Computed values

With r²SCAN, we obtain for Hf3Ti3CoTe2 in P-62m (remark: metallic, and in good metals electrons carry most of the heat) a ratio of bulk modulus to shear modulus of 1.93, a longitudinal elastic wave velocity (vl) of 4.73 km/s, a transverse speed of sound of 2.62 km/s, an average acoustic velocity of 2.92 km/s, a θD of 325 K and a κph,min of 0.78 W/(m K).
With r²SCAN, we obtain for VMo3P2 in Immm, no. 71 (remark: metallic, and in good metals electrons carry most of the heat) a ratio of bulk modulus to shear modulus of 1.98, a longitudinal elastic wave velocity (vl) of 7.15 km/s, a transverse speed of sound of 3.93 km/s, an average acoustic velocity of 4.38 km/s, a θD of 545 K and a κph,min of 1.5 W/(m K).
With r²SCAN, we obtain for CuAu7Al2 in I4/mmm (remark: metallic, and in good metals electrons carry most of the heat) a ratio of bulk modulus to shear modulus of 6.77, a longitudinal elastic wave velocity (vl) of 3.30 km/s, a transverse speed of sound of 1.16 km/s, an average acoustic velocity of 1.32 km/s, a θD of 151 K and a κph,min of 0.46 W/(m K).
Calculations on In2AlCrO6 in R3, no. 146 with r²SCAN+U yield a ratio of bulk modulus to shear modulus of 1.93, a longitudinal elastic wave velocity (vl) of 7.20 km/s, a transverse speed of sound of 3.99 km/s, an average acoustic velocity of 4.44 km/s, a θD of 602 K and a κph,min of 1.8 W/(m K).